Compound & Space group & Theory & Result \\
\hline
KCrSSe & R3m & PBE & unit cell volume (hexagonal axes) 266.8 Å³; number of atoms in the cell 12 \\
La3NiBi & Pnma & r2SCAN & unit cell volume (20 atoms) 624.6 Å³ \\
Zr2TiS3Cl3 & Pmmn & r2SCAN+rVV10 & unit cell volume (18 atoms) 389.3 Å³; volume per atom 21.63 Å³ \\
potassium hexafluoroplumbate (K2PbF6) & P-3m1 & r2SCAN & unit cell volume (9 atoms) 143.2 Å³ \\
SnGeO3 & Cmcm & HSE06 & unit cell volume 263.6 Å³; number of formula units Z 4 \\
BeZnSe2 & Pna21 & PBEsol & unit cell volume 310.5 Å³; number of atoms in the cell 16 \\
Pt2NiAl & P4/mmm & HSE12 & unit cell volume (4 atoms) 53.39 Å³ \\
LiIBr2 & P63/mmc & MACE-MPA-0 (machine-learned potential) & unit cell volume (Z = 2) 247.8 Å³ \\
CoPt4Ni3Si4 & Pm & SevenNet-0 (machine-learned potential) & unit cell volume 155.1 Å³; number of atoms in the cell 12 \\
chalcopyrite cadmium tin arsenide & - & LDA & unit cell volume (16 atoms) 436.5 Å³ \\
La2RuPd & P4/mmm & PET-OMat-S (machine-learned potential) & unit cell volume 94.91 Å³; number of formula units Z 1; volume per atom 23.73 Å³ \\
AuCu2Sn & Pmmn & PET-OMAD-S (machine-learned potential) & unit cell volume (Z = 2) 123.2 Å³ \\